[r2SCAN+rVV10] tetragonal BaAg₂Sb₂ (space group P4/nmm, No. 129): N(EF) including spin-orbit coupling = 0.33 per eV per atom
[r2SCAN+rVV10] cubic TiIr₃(100) grown on cubic SrTiO₃(100) (remark: this method failed a lab check: work of separation): work per unit area to separate the interface into two free surfaces = 3.41 J/m2
[PBEsol] ZrNbTiN3 (space group P6322): B0 = 277 GPa
[r2SCAN+U] rhombohedral ScTiO₃ (space group R3̄, No. 148): n(Sc 3d) per atom summed over filled states = 1.2, band center ε_3d − E_VBM of occupied Sc states = -5.33 eV, n(Ti 3d) per atom summed over filled states = 2.1, band center ε_3d − E_VBM of occupied Ti states = -3.50 eV, n(O 2p) per atom summed over filled states = 5.0, band center ε_2p − E_VBM of occupied O states = -4.90 eV